First-principles data

Task: estimate the PET-OMAD-S (machine-learned potential) result for La2CuAuZn4Sn2 (#38).
Answer: unit-cell volume (Z = 2) 413.6 Å³ and volume per atom 20.68 Å³

Task: estimate the GGA-PBEsol result for Fe3Co3Ni (#42).
Answer: volume of the unit cell 303.2 Å³ and number of atoms in the cell 28

Q: What does r²SCAN give for Mg3MnN2O (#123)?
A: The volume of the unit cell (7 atoms) is 76.43 Å³.

Q: What does r²SCAN give for Zr3Rh (#121)?
A: The volume of the conventional unit cell (Z = 8) is 660.8 Å³.

Task: estimate the PET-OMAD-S (machine-learned potential) result for CsNa2Cl3 (#164).
Answer: cell volume V 163.7 Å³ and number of formula units Z 1

Task: estimate the r²SCAN result for Sc2MgH2 (#139).
Answer: cell volume V (Z = 2) 146.1 Å³ and volume per atom 14.61 Å³

Q: What does HSE06 give for LiPoO2Br (#11)?
A: The unit-cell volume (10 atoms) is 187.8 Å³ and the volume per atom is 18.78 Å³.

Task: estimate the r²SCAN result for KScSeTe (#160).
Answer: unit cell volume (hexagonal axes, 12 atoms) 351.4 Å³

Q: What does r²SCAN give for Ra3Hf2O7 (#139)?
A: The unit cell volume (Z = 2) is 397.7 Å³.

Task: estimate the r²SCAN result for Pu3Co (#63).
Answer: unit cell volume 376.2 Å³ and number of atoms in the cell 16

Q: What does r²SCAN give for Hf6AlSn2 (#189)?
A: The cell volume (9 atoms) is 193.7 Å³.

Q: What does PET-OMat-S (machine-learned potential) give for IrRh2In3 (#65)?
A: The cell volume V is 409.5 Å³, the number of formula units Z is 4 and the volume per atom is 17.06 Å³.

Task: estimate the HSE06 result for NbTaWMo (#35).
Answer: volume of the unit cell 132.7 Å³ and number of formula units Z 2

Q: What does r2SCAN-L give for AlSiO3 (P-31m)?
A: The unit cell volume is 107.2 Å³, the number of atoms in the cell is 10 and the volume per atom is 10.72 Å³.

Task: estimate the r2SCAN+rVV10 result for Hg2CdS3 (#9).
Answer: unit-cell volume (Z = 4) 609.8 Å³ and volume per atom 25.41 Å³

Task: estimate the r²SCAN result for Ti3Si (#194).
Answer: unit cell volume 123.6 Å³ and number of atoms in the cell 8